| Crystal | Space group | Method | Result |
|---|---|---|---|
| CaGaInPt | #12 | r²SCAN | energy above the convex hull 0.0 meV atom⁻¹; atomization energy per atom 4.09 eV atom⁻¹; total DOS at the Fermi energy 0.39 per eV per atom; unrenormalised electronic heat capacity coefficient 3.68 mJ/(mol K²); mass density 8.34 g/cm3; SOC-corrected formation energy -0.828 eV atom⁻¹ |
| AgAu$_3$Mg$_2$ | #123 | r²SCAN | energy above the convex hull 9 meV atom⁻¹; atomization energy per atom 3.19 eV atom⁻¹; total DOS at the Fermi energy 0.27 per eV per atom; unrenormalised electronic heat capacity coefficient 3.78 mJ/(mol K²); mass density 11.85 g/cm3; SOC-corrected formation energy -0.436 eV atom⁻¹ |
| Sr4GaP4 | P42/nmc | r2SCAN+rVV10 | energy above the convex hull 77 meV atom⁻¹; atomization energy per atom 3.91 eV atom⁻¹; total DOS at the Fermi energy 0.57 per eV per atom; unrenormalised electronic heat capacity coefficient 12.06 mJ/(mol K²); mass density 3.72 g/cm3 |
| At$_2$Eu$_2$S | #166 | r2SCAN+rVV10 | energy above the convex hull 45 meV atom⁻¹; total DOS at the Fermi energy 0.13 per eV per atom; unrenormalised electronic heat capacity coefficient 1.55 mJ/(mol K²); mass density 6.98 g/cm3; SOC-corrected formation energy -1.818 eV atom⁻¹ |
| BaGe$_2$Rh$_2$ | #139 | r²SCAN | energy above the convex hull 0.0 meV atom⁻¹; atomization energy per atom 4.96 eV atom⁻¹; total DOS at the Fermi energy 0.22 per eV per atom; unrenormalised electronic heat capacity coefficient 2.65 mJ/(mol K²); mass density 7.58 g/cm3 |
| AuNb$_{12}$Sn$_3$ | #47 | r²SCAN | energy above the convex hull 12 meV atom⁻¹; atomization energy per atom 5.84 eV atom⁻¹; total DOS at the Fermi energy 1.27 per eV per atom; unrenormalised electronic heat capacity coefficient 48.0 mJ/(mol K²); mass density 9.40 g/cm3; SOC-corrected formation energy -0.200 eV atom⁻¹ |
| Al$_{12}$Ca$_2$Cu$_5$ | #166 | r²SCAN | energy above the convex hull 89 meV atom⁻¹; atomization energy per atom 3.73 eV atom⁻¹; total DOS at the Fermi energy 0.33 per eV per atom; unrenormalised electronic heat capacity coefficient 14.6 mJ/(mol K²); mass density 3.88 g/cm3 |
| AuPd$_4$Y | #216 | r²SCAN | energy above the convex hull 24 meV atom⁻¹; atomization energy per atom 4.60 eV atom⁻¹; total DOS at the Fermi energy 0.50 per eV per atom; unrenormalised electronic heat capacity coefficient 7.08 mJ/(mol K²); mass density 11.35 g/cm3; SOC-corrected formation energy -0.607 eV atom⁻¹ |
| Fe$_3$Rh$_3$V$_2$ | #47 | r²SCAN | energy above the convex hull 42 meV atom⁻¹; atomization energy per atom 5.22 eV atom⁻¹; total DOS at the Fermi energy 0.75 per eV per atom; unrenormalised electronic heat capacity coefficient 14.08 mJ/(mol K²); mass density 9.16 g/cm3 |
| Mn5Pd6In | P2/m | r²SCAN | energy above the convex hull 32 meV atom⁻¹; atomization energy per atom 4.11 eV atom⁻¹; total DOS at the Fermi energy 0.43 per eV per atom; unrenormalised electronic heat capacity coefficient 12.1 mJ/(mol K²); mass density 9.32 g/cm3 |
| Zr3NiPt2Zn3 | P-62m | r²SCAN | energy above the convex hull 9 meV atom⁻¹; atomization energy per atom 4.92 eV atom⁻¹; total DOS at the Fermi energy 0.60 per eV per atom; unrenormalised electronic heat capacity coefficient 12.78 mJ/(mol K²); mass density 10.1 g/cm3; SOC-corrected formation energy -0.752 eV atom⁻¹ |
| Fe$_2$In$_5$Zr$_4$ | #10 | r²SCAN | energy above the convex hull 42 meV atom⁻¹; atomization energy per atom 4.32 eV atom⁻¹; total DOS at the Fermi energy 0.46 per eV per atom; unrenormalised electronic heat capacity coefficient 11.9 mJ/(mol K²); mass density 7.71 g/cm3 |
| GeIn$_3$PtRhY$_3$ | #174 | r²SCAN | energy above the convex hull 0.0 meV atom⁻¹; atomization energy per atom 4.81 eV atom⁻¹; total DOS at the Fermi energy 0.44 per eV per atom; unrenormalised electronic heat capacity coefficient 9.36 mJ/(mol K²); mass density 8.31 g/cm3; SOC-corrected formation energy -0.963 eV atom⁻¹ |
| Mg2Ga3Al3 | Pmmm | r²SCAN | energy above the convex hull 85 meV atom⁻¹; atomization energy per atom 2.85 eV atom⁻¹; total DOS at the Fermi energy 0.34 per eV per atom; unrenormalised electronic heat capacity coefficient 6.40 mJ/(mol K²); mass density 4.05 g/cm3 |
| Ir$_2$LaNbTa | #119 | r²SCAN | energy above the convex hull 5 meV atom⁻¹; atomization energy per atom 7.17 eV atom⁻¹; total DOS at the Fermi energy 0.62 per eV per atom; unrenormalised electronic heat capacity coefficient 7.35 mJ/(mol K²); mass density 12.45 g/cm3; SOC-corrected formation energy -0.665 eV atom⁻¹ |
| Ge$_4$Mo$_3$Y$_2$ | #62 | r²SCAN | energy above the convex hull 0.0 meV atom⁻¹; atomization energy per atom 5.09 eV atom⁻¹; total DOS at the Fermi energy 0.30 per eV per atom; unrenormalised electronic heat capacity coefficient 6.30 mJ/(mol K²); mass density 7.87 g/cm3 |